| Formula | Space group | Functional | Remark | Result |
|---|---|---|---|---|
| FeIr4Mg3 | P4/mmm, No. 123 | DFT-LDA | - | volume of the conventional unit cell 110.2 Å³; number of atoms in the cell 8 |
| Y2CrS4 | Pca2_1, No. 29 | r2SCAN meta-GGA | - | volume of the conventional unit cell 1195 Å³; number of formula units Z 8; volume per atom 21.34 Å³ |
| Ga2Te3 | P6_1, No. 169 | r2SCAN meta-GGA | - | volume of the conventional unit cell (Z = 6) 967.1 Å³ |
| Ga8BiSb7 | F-43m, No. 216 | r²SCAN+rVV10 | - | volume of the conventional unit cell 1843 Å³; number of atoms in the cell 64 |
| CoNiCu9Al | P3m1, No. 156 | DFT (PBEsol) | - | volume of the conventional unit cell (Z = 1) 137.5 Å³; volume per atom 11.46 Å³ |
| Pd6Se | R-3m, No. 166 | GFN1-xTB (tight binding) | - | volume of the conventional unit cell (hexagonal axes, Z = 3) 329.4 Å³ |
| wurtzite CdS | P6_3mc, No. 186 | revTPSS | - | volume of the conventional unit cell 102.6 Å³; number of formula units Z 2 |
| Ta3SBr7 | Cm, No. 8 | r²SCAN+D3(BJ) | - | volume of the conventional unit cell (Z = 2) 551.3 Å³ |
| PoTe | Cmcm, No. 63 | rev-vdW-DF2 | - | volume of the conventional unit cell (Z = 12) 829.9 Å³ |
| MgScPt4Si2 | Amm2, No. 38 | r2SCAN meta-GGA | - | volume of the conventional unit cell 251.5 Å³; number of formula units Z 2 |
| InAl3Sb4 | Cm, No. 8 | DFT (PBEsol) | - | volume of the conventional unit cell 489.3 Å³; number of formula units Z 2 |
| CsKRbIrH6 | F-43m | PET-OMAD-S+D3(BJ) (machine-learned potential) | - | volume of the conventional unit cell 610.4 Å³; number of atoms in the cell 40 |
| PbHfO3 | P4mm | revTPSS | - | volume of the conventional unit cell 70.64 Å³; number of formula units Z 1; volume per atom 14.13 Å³ |
| HfWSe4 | P-3m1 | r²SCAN+rVV10+SOC | - | volume of the conventional unit cell 273.0 Å³; number of formula units Z 2 |
| W | Im-3m | r2SCAN meta-GGA | - | volume of the conventional unit cell (2 atoms) 31.94 Å³ |
| Cd3SnSF6 | Pc, No. 7 | r²SCAN+rVV10 | - | volume of the conventional unit cell (Z = 2) 332.4 Å³ |
| La3Sn | Pm-3m, No. 221 | r2SCAN meta-GGA | - | volume of the conventional unit cell (4 atoms) 128.3 Å³; volume per atom 32.08 Å³ |
| RhCo2Cu2Al | Imm2, No. 44 | r2SCAN meta-GGA | - | volume of the conventional unit cell 148.2 Å³; number of atoms in the cell 12; volume per atom 12.35 Å³ |
| Ag2PbSnS2Se2 | C2, No. 5 | PET-MAD-S 1.6 (machine-learned potential) | - | volume of the conventional unit cell (Z = 2) 417.0 Å³ |
| hexagonal LaBr3 | P63/m | PBE0 | - | volume of the conventional unit cell (Z = 2) 253.8 Å³; volume per atom 31.73 Å³ |
| SrPd2Sn2 | C2/m, No. 12 | GAM | - | volume of the conventional unit cell 256.5 Å³; number of formula units Z 2 |
| MnTa3O6 | Immm, No. 71 | DFT (PBE) | - | volume of the conventional unit cell (40 atoms) 476.0 Å³ |
| PbGe2Br6 | C2/m, No. 12 | DFT-LDA | doubtful: it relaxed to a cell whose proportions differ from the given one's by over 8% | volume of the conventional unit cell 638.3 Å³; number of formula units Z 2; volume per atom 35.46 Å³ |
| ZrHg2In | P4/mmm, No. 123 | r2SCAN meta-GGA | - | volume of the conventional unit cell (4 atoms) 85.64 Å³; volume per atom 21.41 Å³ |
| LaSc2Zn | Immm, No. 71 | r2SCAN meta-GGA | - | volume of the conventional unit cell (Z = 2) 202.2 Å³ |
| YCu2As2 | P4/nmm, No. 129 | r2SCAN meta-GGA | - | volume of the conventional unit cell 174.3 Å³; number of formula units Z 2 |
| Tl2HgGeSe4 | I-42m | r²SCAN+rVV10 | - | volume of the conventional unit cell (16 atoms) 432.6 Å³; volume per atom 27.04 Å³ |
| BaLiP | P6_3/mmc, No. 194 | r²SCAN+rVV10 | - | volume of the conventional unit cell (6 atoms) 152.2 Å³ |
| LaMgSn2 | I-42m, No. 121 | r2SCAN meta-GGA | - | volume of the conventional unit cell (32 atoms) 879.0 Å³; volume per atom 27.47 Å³ |
| brucite Mg(OH)2 | - | BLYP | - | volume of the conventional unit cell (Z = 1) 45.50 Å³ |
| La2Pd4AgAl3 | P-4m2, No. 115 | r2SCAN meta-GGA | - | volume of the conventional unit cell 200.7 Å³; number of atoms in the cell 10; volume per atom 20.07 Å³ |
| HgSeS3 | P3_1, No. 144 | r2SCAN meta-GGA | - | volume of the conventional unit cell 385.4 Å³; number of atoms in the cell 15 |